Crystal	Symmetry	Method	Result
Fe₂Ni	P3̄m1	DFT (r2SCAN)	states at the Fermi level per eV per atom of its element (Fe 3d) 0.84; states at the Fermi level per eV per atom of its element (Ni 3d) 0.84
SrCa₁₄Mg	P4/mmm	DFT (r2SCAN)	states at the Fermi level per eV per atom of its element (Sr 4d) 1.24; states at the Fermi level per eV per atom of its element (Ca 3d) 0.81
Zr₃Ti₂Si₃	P6₃/mcm	DFT (r2SCAN)	states at the Fermi level per eV per atom of its element (Zr 4d) 0.43; states at the Fermi level per eV per atom of its element (Ti 3d) 0.78; states at the Fermi level per eV per atom of its element (Si 3p) 0.055
SrRuZnP	P4/nmm	DFT (r2SCAN)	states at the Fermi level per eV per atom of its element (Sr 4d) 0.53; states at the Fermi level per eV per atom of its element (Ru 4d) 0.54; states at the Fermi level per eV per atom of its element (Zn 3d) 0.005; states at the Fermi level per eV per atom of its element (P 3p) 0.17
YNi₂Sn₃	I4/mmm	DFT (r2SCAN)	states at the Fermi level per eV per atom of its element (Y 4d) 0.68; states at the Fermi level per eV per atom of its element (Ni 3d) 0.50; states at the Fermi level per eV per atom of its element (Sn 5s) 0.044; states at the Fermi level per eV per atom of its element (Sn 5p) 0.27
NbWPd₆	Pmm2	DFT (r2SCAN)	states at the Fermi level per eV per atom of its element (Nb 4d) 0.82; states at the Fermi level per eV per atom of its element (W 5d) 1.43; states at the Fermi level per eV per atom of its element (Pd 4d) 0.27
BaSr3Pd	Cmmm	r2SCAN+rVV10	states at the Fermi level per eV per atom of its element (Ba 5d) 0.81; states at the Fermi level per eV per atom of its element (Sr 4d) 0.52; states at the Fermi level per eV per atom of its element (Pd 4d) 0.037
BaSr₂In₉	R3̄m	DFT (r2SCAN)	states at the Fermi level per eV per atom of its element (Ba 5d) 0.59; states at the Fermi level per eV per atom of its element (Sr 4d) 0.45; states at the Fermi level per eV per atom of its element (In 5s) 0.11; states at the Fermi level per eV per atom of its element (In 5p) 0.37
Sr₂MgPd₃Sn₄	P4̄m2	DFT (r2SCAN)	states at the Fermi level per eV per atom of its element (Sr 4d) 0.43; states at the Fermi level per eV per atom of its element (Pd 4d) 0.27; states at the Fermi level per eV per atom of its element (Sn 5s) 0.057; states at the Fermi level per eV per atom of its element (Sn 5p) 0.60
La₃NiPd₃	Imm2	DFT (r2SCAN)	states at the Fermi level per eV per atom of its element (La 5d) 0.85; states at the Fermi level per eV per atom of its element (La 4f) 0.073; states at the Fermi level per eV per atom of its element (Ni 3d) 0.51; states at the Fermi level per eV per atom of its element (Pd 4d) 0.16
ZrTi₅Ru₆	Immm	DFT (r2SCAN)	states at the Fermi level per eV per atom of its element (Zr 4d) 0.16; states at the Fermi level per eV per atom of its element (Ti 3d) 0.22; states at the Fermi level per eV per atom of its element (Ru 4d) 0.12
Sr₂PtGe	P2₁/m	DFT (r2SCAN)	states at the Fermi level per eV per atom of its element (Sr 4d) 0.16; states at the Fermi level per eV per atom of its element (Pt 5d) 0.14; states at the Fermi level per eV per atom of its element (Ge 4s) 0.008; states at the Fermi level per eV per atom of its element (Ge 4p) 0.37
Y6InSi2	Immm	DFT (r2SCAN)	states at the Fermi level per eV per atom of its element (Y 4d) 0.76; states at the Fermi level per eV per atom of its element (In 5s) 0.017; states at the Fermi level per eV per atom of its element (In 5p) 0.16; states at the Fermi level per eV per atom of its element (Si 3p) 0.13
Y₂AlSe	Cmcm	DFT (r2SCAN)	states at the Fermi level per eV per atom of its element (Y 4d) 0.62; states at the Fermi level per eV per atom of its element (Al 3p) 0.30; states at the Fermi level per eV per atom of its element (Se 4p) 0.049
CaNi₂O(PO₄)₂	Pnma	r2SCAN+U	states at the Fermi level per eV per atom of its element (Ca 3d) 0.013; states at the Fermi level per eV per atom of its element (Ni 3d) 0.19; states at the Fermi level per eV per atom of its element (P 3p) 0.003; states at the Fermi level per eV per atom of its element (O 2p) 0.13
ZrNbFe₄	F4̄3m	DFT (r2SCAN)	states at the Fermi level per eV per atom of its element (Zr 4d) 0.76; states at the Fermi level per eV per atom of its element (Nb 4d) 1.43; states at the Fermi level per eV per atom of its element (Fe 3d) 0.56
Heusler Ni₂ZrAl	-	DFT (r2SCAN)	states at the Fermi level per eV per atom of its element (Ni 3d) 0.82; states at the Fermi level per eV per atom of its element (Zr 4d) 0.85; states at the Fermi level per eV per atom of its element (Al 3p) 0.42
UPb	I4₁/amd	DFT (r2SCAN)	states at the Fermi level per eV per atom of its element (U 6d) 0.68; states at the Fermi level per eV per atom of its element (U 5f) 0.82; states at the Fermi level per eV per atom of its element (Pb 6s) 0.034; states at the Fermi level per eV per atom of its element (Pb 6p) 0.36
La₄RuAu	C2/c	DFT (r2SCAN)	states at the Fermi level per eV per atom of its element (La 5d) 0.99; states at the Fermi level per eV per atom of its element (La 4f) 0.10; states at the Fermi level per eV per atom of its element (Ru 4d) 0.42; states at the Fermi level per eV per atom of its element (Au 5d) 0.087
Rh8Pt2Sn	C2/m	DFT (r2SCAN)	states at the Fermi level per eV per atom of its element (Rh 4d) 1.39; states at the Fermi level per eV per atom of its element (Pt 5d) 1.01; states at the Fermi level per eV per atom of its element (Sn 5s) 0.060; states at the Fermi level per eV per atom of its element (Sn 5p) 0.11
AgOsOCl4	P-1	r2SCAN+rVV10	states at the Fermi level per eV per atom of its element (Ag 4d) 0.44; states at the Fermi level per eV per atom of its element (Os 5d) 1.40; states at the Fermi level per eV per atom of its element (O 2p) 0.22; states at the Fermi level per eV per atom of its element (Cl 3p) 0.34
Tl₃ThNp₂Te₆	C2/m	r2SCAN+rVV10	states at the Fermi level per eV per atom of its element (Tl 6s) 0.005; states at the Fermi level per eV per atom of its element (Tl 6p) 0.034; states at the Fermi level per eV per atom of its element (Th 6d) 0.55; states at the Fermi level per eV per atom of its element (Th 5f) 0.34; states at the Fermi level per eV per atom of its element (Np 6d) 0.60; states at the Fermi level per eV per atom of its element (Np 5f) 0.73
Ni₇GeSb₂	I4/mmm	DFT (r2SCAN)	states at the Fermi level per eV per atom of its element (Ni 3d) 0.28; states at the Fermi level per eV per atom of its element (Ge 4s) 0.014; states at the Fermi level per eV per atom of its element (Ge 4p) 0.20; states at the Fermi level per eV per atom of its element (Sb 5s) 0.016; states at the Fermi level per eV per atom of its element (Sb 5p) 0.24
MnRhIr₂	I4̄m2	DFT (r2SCAN)	states at the Fermi level per eV per atom of its element (Mn 3d) 0.57; states at the Fermi level per eV per atom of its element (Rh 4d) 0.92; states at the Fermi level per eV per atom of its element (Ir 5d) 0.90